Calculated properties

magnesium titanium nitride (MgTi3N4) [Pm-3m], spin-orbit: if heavy by r2SCAN with the coupling to phonons -> Sommerfeld coefficient γ (r2SCAN, SOC-corrected where applicable) 6.94 mJ/(mol K²)
SrAg intermetallic [Cmcm], spin-orbit: if heavy by r2SCAN with the coupling to phonons -> Sommerfeld coefficient γ (r2SCAN, SOC-corrected where applicable) 3.77 mJ/(mol K²)
ScTiN2 [R-3m], spin-orbit: if heavy by r2SCAN with the coupling to phonons -> Sommerfeld coefficient γ (r2SCAN, SOC-corrected where applicable) 4.50 mJ/(mol K²)
LiSc5Cd6 intermetallic [Immm] by r2SCAN with the coupling to phonons -> Sommerfeld coefficient γ (r2SCAN, SOC-corrected where applicable) 28.19 mJ/(mol K²)
Ti3ON [C2/m], spin-orbit: if heavy by r2SCAN with the coupling to phonons -> Sommerfeld coefficient γ (r2SCAN, SOC-corrected where applicable) 10.57 mJ/(mol K²)
SmAgIn2 [I4/mmm] by r2SCAN with the coupling to phonons -> Sommerfeld coefficient γ (r2SCAN, SOC-corrected where applicable) 3.97 mJ/(mol K²)
WPt intermetallic [Pmma] by Eliashberg theory (on r2SCAN's linear response, with PBEsol's spin-orbit correction) -> Sommerfeld coefficient γ (r2SCAN, SOC-corrected where applicable) 4.02 mJ/(mol K²), anisotropic Eliashberg Tc (r2SCAN, with any spin-orbit correction) 0.3 K, λep 0.36, superconducting critical temperature Tc (isotropic Migdal–Eliashberg, r2SCAN, with any spin–orbit coupling correction) 0.0 K, product λ⟨ω²⟩ of EPC constant and mean square phonon frequency in r2SCAN, with any SOC correction 114 meV², electron-phonon-coupling-weighted log-average phonon energy 16.6 meV
Sc3Be2Si4 [C2/m] by r2SCAN with the coupling to phonons -> Sommerfeld coefficient γ (r2SCAN, SOC-corrected where applicable) 7.45 mJ/(mol K²)
Y2BC [C2/m], spin-orbit: if heavy by r2SCAN with the coupling to phonons -> Sommerfeld coefficient γ (r2SCAN, SOC-corrected where applicable) 4.58 mJ/(mol K²)
lanthanum copper silicide (La2CuSi3) [P-6m2], spin-orbit: if heavy by r2SCAN with the coupling to phonons -> Sommerfeld coefficient γ (r2SCAN, SOC-corrected where applicable) 9.30 mJ/(mol K²)
NdCoSi2 [Cmcm] by r2SCAN with the coupling to phonons -> Sommerfeld coefficient γ (r2SCAN, SOC-corrected where applicable) 6.86 mJ/(mol K²)
titanium vanadium carbide (Ti4VC4) [C2/m], spin-orbit: if heavy by r2SCAN with the coupling to phonons -> Sommerfeld coefficient γ (r2SCAN, SOC-corrected where applicable) 8.81 mJ/(mol K²)